Simulation summary

Formula	Symmetry	Method	Remark	Result
trigonal Mg₂Hf₂HgB₇	P3̄m1	r2SCAN	-	cell volume V (Z = 2) 268.1 Å³
monoclinic Ca₃Bi₂Te₆	P2/m	r2SCAN+rVV10	-	cell volume V (11 atoms) 379.4 Å³; volume per atom 34.49 Å³
tetragonal Hf₄TaC₅	I4/mmm	PBEsol	-	cell volume V 238.4 Å³; number of atoms in the cell 20; volume per atom 11.92 Å³
orthorhombic CsPtBS₃	Cmcm	HSEsol	-	cell volume V 619.2 Å³; number of formula units Z 4; volume per atom 25.80 Å³
rhombohedral Ca₂PH	R3̄m	r2SCAN	-	cell volume V (hexagonal axes, 12 atoms) 265.1 Å³; volume per atom 22.09 Å³
Sn3GeHfSiN8	Pm	PET-OMat-S (machine-learned potential)	-	cell volume V 211.9 Å³; number of atoms in the cell 14
orthorhombic Mg₃ZnO₄	Pmmm	LDA	-	cell volume V 72.80 Å³; number of formula units Z 1; volume per atom 9.100 Å³
CsK2NpO5	Immm	r2SCAN	-	cell volume V (Z = 2) 346.1 Å³
trigonal RbLiTiF₆	P312	r2SCAN	-	cell volume V 142.9 Å³; number of formula units Z 1
cubic CuPdNiIn	F4̄3m	PET-OMat-S (machine-learned potential)	-	cell volume V (16 atoms) 234.1 Å³; volume per atom 14.63 Å³
CaRuO3	Pnma	SevenNet-0 (machine-learned potential)	-	cell volume V (Z = 4) 235.0 Å³
D022 niobium trialuminide	I4/mmm	PBEsol	-	cell volume V 125.3 Å³; number of formula units Z 2
HgZnSeTe	R3m	LDA	-	cell volume V (hexagonal axes, 12 atoms) 326.5 Å³; volume per atom 27.21 Å³
Ag2CdSiO4	Pmn21	r2SCAN+rVV10	-	cell volume V (Z = 2) 220.2 Å³
KBiS2	P-3m1	LDA	-	cell volume V 103.2 Å³; number of formula units Z 1; volume per atom 25.81 Å³
Ca3Al2P4	C2/c	r2SCAN	-	cell volume V 801.4 Å³; number of formula units Z 4
rhombohedral VNiSi₄	R3̄m	MACE-MPA-0 (machine-learned potential)	-	cell volume V (hexagonal axes) 254.3 Å³; number of formula units Z 3
rhombohedral NbCoSi	R3̄m	r2SCAN	-	cell volume V (hexagonal axes, Z = 6) 271.9 Å³
tetragonal Cr₄FeCoB₄	P4/m	SevenNet-l3i5 (machine-learned potential)	-	cell volume V (Z = 1) 88.88 Å³
monoclinic Mn₅Fe	Cm	PBEsol	-	cell volume V 122.6 Å³; number of formula units Z 2; volume per atom 10.22 Å³
orthorhombic GaBN₂	Aem2	rev-vdW-DF2	-	cell volume V (Z = 4) 174.3 Å³
rhombohedral ZnIn₄As₄S	R3m	HSE12s	-	cell volume V (hexagonal axes) 807.3 Å³; number of formula units Z 3
tetragonal Zn₄TeSe₂S	P4̄2m	PET-OMAD-S (machine-learned potential)	-	cell volume V 183.1 Å³; number of formula units Z 1; volume per atom 22.88 Å³
hcp technetium	P6₃/mmc	WC	-	cell volume V 28.19 Å³; number of atoms in the cell 2; volume per atom 14.09 Å³
tetragonal ordered W₀.₅Mo₂.₅Al	P4̄m2	PBEsol	-	cell volume V (8 atoms) 119.5 Å³
tetragonal InGaAsSb	P4/mmm	PBEsol	-	cell volume V 92.63 Å³; number of formula units Z 1; volume per atom 23.16 Å³
trigonal Hg₃MnS₂F₆	P3̄m1	r2SCAN+U+rVV10	-	cell volume V (Z = 1) 212.0 Å³
tetragonal Co₂Pd₉Cu	P4/mmm	r2SCAN	-	cell volume V (12 atoms) 170.6 Å³; volume per atom 14.22 Å³
CsAuO2	Cmcm	r2SCAN	-	cell volume V 392.8 Å³; number of formula units Z 4
MnNbO4	Cmmm	PBEsol	not the ground state	cell volume V 133.2 Å³; number of formula units Z 2
ScPtPd2	P4/mmm	r2SCAN-L	-	cell volume V 64.10 Å³; number of atoms in the cell 4
orthorhombic Al₄NAs₃	Amm2	PBEsol	-	cell volume V (16 atoms) 305.2 Å³; volume per atom 19.08 Å³